{"compound": "Pb2UP2O10", "space_group": "C2/m", "method": "MACE-MPA-0 (machine-learned potential)", "remark": "doubtful: it relaxed to a cell whose proportions differ from the given one's by over 8%", "unit cell volume [Å³]": 510.9, "number of atoms in the cell": 30, "volume per atom [Å³]": 17.03}
{"compound": "WMo3", "space_group": "P2/m", "method": "DFT-LDA", "volume of the unit cell [Å³]": 60.97, "number of formula units Z": 1}
{"compound": "CsRb2NpCl6", "space_group": "P21/c", "method": "r²SCAN+U", "unit cell volume (20 atoms) [Å³]": 744.2}
{"compound": "CuPN2", "space_group": "Fdd2", "method": "r2SCAN meta-GGA", "unit cell volume (32 atoms) [Å³]": 305.3, "volume per atom [Å³]": 9.539}
{"compound": "CuSnO3", "space_group": "R-3", "method": "DFT (PBEsol)", "unit cell volume (hexagonal axes) [Å³]": 337.9, "number of formula units Z": 6, "volume per atom [Å³]": 11.26}
{"compound": "intermetallic W3Fe", "space_group": "R-3m", "method": "DFT (PBEsol)", "cell volume (hexagonal axes, 12 atoms) [Å³]": 175.0, "volume per atom [Å³]": 14.58}
{"compound": "intermetallic LiBaGaBi2", "space_group": "I-4m2", "method": "DFT-LDA", "unit-cell volume (Z = 2) [Å³]": 284.1}
{"compound": "KPd2Sb2", "space_group": "I4/mmm", "method": "r2SCAN meta-GGA", "unit-cell volume (10 atoms) [Å³]": 245.9, "volume per atom [Å³]": 24.59}
{"compound": "CsZnAsSe4", "space_group": "I222", "method": "r2SCAN meta-GGA", "volume of the unit cell (Z = 2) [Å³]": 493.5}
{"compound": "Pb3HgSeTe3", "space_group": "Amm2", "method": "PET-OMat-S (machine-learned potential)", "volume of the unit cell (Z = 2) [Å³]": 559.3, "volume per atom [Å³]": 34.96}
{"compound": "scheelite-type NaO4I", "method": "DFT (PBE)", "conventional cell volume (24 atoms) [Å³]": 367.3, "volume per atom [Å³]": 15.30}
{"compound": "ZnAu2SiSe4", "space_group": "I-4", "method": "r²SCAN+rVV10", "unit-cell volume (16 atoms) [Å³]": 374.1}